First-principles data

## Zr4C5 (I4/m, No. 87)
MACE-MPA-0 (machine-learned potential) results
remark: without LO-TO splitting
highest zone-center phonon frequency: 557 cm⁻¹

## Fe2TiSi (Fm-3m)
DFT (r2SCAN) results
remark: without LO-TO splitting
highest zone-center phonon frequency: 354 cm⁻¹

## Na2CoSe2 (Ibam)
DFT (r2SCAN) results
remark: without LO-TO splitting
highest zone-center phonon frequency: 247 cm⁻¹

## BeAg2TiSe4 (I-4, No. 82)
PET-OMat-S (machine-learned potential) results
remark: without LO-TO splitting
highest zone-center phonon frequency: 423 cm⁻¹

## YI3 (R-3, No. 148)
r²SCAN+rVV10 results
remark: without LO-TO splitting
highest zone-center phonon frequency: 192 cm⁻¹

## Ca2TlInBr5Cl (P1, No. 1)
MACE-MPA-0 (machine-learned potential) results
remark: without LO-TO splitting
highest zone-center phonon frequency: 212 cm⁻¹

## Ti2AlRh (P4/mmm, No. 123)
DFT (LDA) results
remark: without LO-TO splitting
highest zone-center phonon frequency: 373 cm⁻¹

## RaAc2PtO5 (P4/mbm, No. 127)
DFT (r2SCAN) results
remark: without LO-TO splitting
highest zone-center phonon frequency: 661 cm⁻¹